CdSiP2 in I-42d, Cd on P's site by DFT-HSE06 (remark: further charges may be stable) => transition level above valence band (+3/+2) 0.02 eV, transition level below conduction band (+3/+2) 1.99 eV, transition level above valence band (+2/+1) 0.28 eV, transition level below conduction band (+2/+1) 1.73 eV, transition level above valence band (+1/0) 1.35 eV, transition level below conduction band (+1/0) 0.66 eV
La4N2Se3 in C2/c, #15, interstitial N by r2SCAN+rVV10 with HSE06 band edges (remark: further charges may be stable) => transition level above valence band (-1/-3) 2.02 eV, transition level below conduction band (-1/-3) 0.36 eV
Cd2SnSiP4 in I-4, C on P's site by r2SCAN with HSE06 band edges (remark: further charges may be stable) => transition level above valence band (0/-1) 0.15 eV, transition level below conduction band (0/-1) 1.80 eV
MgCoBO4 in Pnma, #62, N substitutional on O, 4c site (0.42, 0.25, 0.25) by DD-RSH-CAM => transition level above valence band (0/-1) 3.69 eV, transition level below conduction band (0/-1) 3.47 eV
InAlN2 in Pna21, #33, N on the Al site by DFT-HSE06 => transition level above valence band (+2/+1) 0.97 eV, transition level below conduction band (+2/+1) 1.81 eV, transition level above valence band (+1/0) 2.52 eV, transition level below conduction band (+1/0) 0.26 eV
Sc2S3 in P-1, P on S's site, site 2i at 0.01 0.71 0.88 by DFT-HSE06 (remark: further charges may be stable) => transition level above valence band (+1/-1) 0.74 eV, transition level below conduction band (+1/-1) 1.49 eV
Ba10Bi7Sb3O30 in P-1, #2, vacancy on the Sb sublattice, Wyckoff 2i, at 0.2 0.9 0.7 in direct coordinates by r2SCAN with HSE06 band edges (remark: further charges may be stable) => transition level above valence band (+3/+1) 0.06 eV, transition level below conduction band (+3/+1) 1.40 eV, transition level above valence band (+1/-1) 0.78 eV, transition level below conduction band (+1/-1) 0.67 eV, transition level above valence band (-1/-3) 0.86 eV, transition level below conduction band (-1/-3) 0.60 eV
Hf2(CN2)N2 in P-3m1, #164, Si substitutional on N, 2c site (0, 0, 0.15) by DFT-HSE06 (remark: further charges may be stable) => transition level above valence band (+3/+1) 1.22 eV, transition level below conduction band (+3/+1) 2.32 eV, transition level above valence band (+1/0) 2.11 eV, transition level below conduction band (+1/0) 1.43 eV, transition level above valence band (0/-1) 2.25 eV, transition level below conduction band (0/-1) 1.29 eV